Within r2SCAN+rVV10, Ca3N (P63/mcm) is found to have a mean Bader charge on nitrogen atoms of -2.14 e.
Within HSE06 + spin-orbit coupling, mobile electrons in orthorhombic red lead (Pbam, #55) is found to have a S (600 K, doping 1e+18 cm⁻³) of -558 uV/K, a S (600 K, doping 1e+19 cm⁻³) of -361 uV/K, a S (600 K, doping 1e+20 cm⁻³) of -177 uV/K and a S (600 K, doping 1e+21 cm⁻³) of -56 uV/K.
Within PBEsol, BaRh3Ge2 (P6/mmm) is found to have a minimum optical phonon frequency ω_min at the Γ point (imaginary modes negative) of 57.97 cm^-1.
tetragonal CuAg2Au9 (P4/mmm, #123) was studied in r2SCAN, where its N_3d(EF) of Cu in states/(eV·Cu atom) equals 0.075, its N_4d(EF) of Ag in states/(eV·Ag atom) equals 0.035 and its N_5d(EF) of Au in states/(eV·Au atom) equals 0.090.